First-principles data

Within r2SCAN, HfMoO<sub>4</sub>(TeO<sub>3</sub>) (Cm) (NM calculation) is found to have a formation energy of -2.30 eV/atom.

SiI<sub>2</sub>ClF<sub>5</sub> (Cm) was studied in r2SCAN+D4, where its formation energy equals -2.05 eV/atom.

Within r2SCAN+U, Na<sub>2</sub>BaFeO<sub>5</sub> (P4/nmm) is found to have a formation energy of -1.73 eV/atom.

LiAl<sub>3</sub>Cr<sub>2</sub>O<sub>8</sub> (Imm2) was studied in r2SCAN+U, where its formation energy equals -2.92 eV/atom.